According to MACE-MPA-0 (machine-learned potential), TaInN2 in P3m1 (remark: doubtful: it relaxed to a cell whose proportions differ from the given one's by over 8%) has a lowest optical phonon at the zone centre (negative if imaginary) of 39.47 cm⁻¹.